{"compound": "SrSi2B2O8", "space_group": "Pnma", "method": "r²SCAN shifted to the HSE06 gap", "refractive index n (λ → ∞)": 1.61, "electronic dielectric constant": 2.59, "index of refraction n for 589 nm light": 1.62, "double refraction at long wavelengths": 0.002, "birefringence value (Δn) at λ = 589 nm": 0.002, "Abbe coefficient": 90, "experiment": "refractive index = 1.632 (at 589 nm, greatest principal value)"}
{"compound": "Se", "space_group": "P3_221", "method": "r²SCAN+rVV10 shifted to the HSE06 gap", "refractive index n (λ → ∞)": 2.80, "electronic dielectric constant": 7.84, "index of refraction n for 589 nm light": 3.34, "double refraction at long wavelengths": 0.676, "birefringence value (Δn) at λ = 589 nm": 0.943, "photon energy hν at the 1 per micron onset of direct absorption [eV]": 1.97, "experiment": "Se (amorphous): refractive index = 2.421 (at 10600 nm), electronic permittivity = 5.95 (square of refractive index); Se (trigonal, P3121): size of the birefringence = 1.04"}